Crystal & Space group & experiment & Functional & Result \\
\hline
La$_2$Co$_5$B$_4$ (lanthanum cobalt boride) & C2/m & - & r2SCAN & energy above the ground-state hull 127 meV/atom; cohesive energy (E$_{coh}$) 5.38 eV per atom; total DOS at the Fermi energy 0.50 per eV per atom; bare electronic specific heat coefficient γ 12.9 mJ/(mol K²); crystallographic density D$_x$ 7.39 g/cm³ \\
pyrite-type IrO$_2$ & - & IrO2 (P42/mnm): heat capacity = 57.3 J/(mol K) (298 K) & r2SCAN, quasi-harmonic to first order, at constant pressure, with the electrons' part, if any & r2SCAN-calculated heat capacity Cp at 300 K 53.7 J/(mol K) \\